First-principles data

SrCrNiP2 [F222] by PBEsol+DMFT => electronic heat capacity coefficient γ 11.450 mJ/(mol K²)
Ni3Pd [Fmmm] by PBEsol+DMFT => electronic heat capacity coefficient γ 98.60 mJ/(mol K²)
Cu5Co7 [P3m1], on the lattice of Rh5Co7 by PBEsol+DMFT => electronic heat capacity coefficient γ 226.9 mJ/(mol K²)
Co2 Y1 Zn3 [Cmmm, #65] by PBEsol+DMFT => electronic heat capacity coefficient γ 38.592 mJ/(mol K²)
As2 La4 O4 P2 Pd3 Pt1 [Fmm2, #42] by PBEsol+DMFT => electronic heat capacity coefficient γ 11.86 mJ/(mol K²)
LaCo2Ga5 [Immm] by PBEsol+DMFT => electronic heat capacity coefficient γ 12.904 mJ/(mol K²)
ThCr2Si2-type LaNi$_2$As$_2$, ε$_{biax}$ = +1.5% in the (001) plane by PBEsol+DMFT => electronic heat capacity coefficient γ 5.280 mJ/(mol K²)
MoO$_2$ (molybdenum dioxide) [P4$_2$/mnm, #136], cell parameters taken from VO$_2$ by PBEsol+DMFT => electronic heat capacity coefficient γ 5.511 mJ/(mol K²)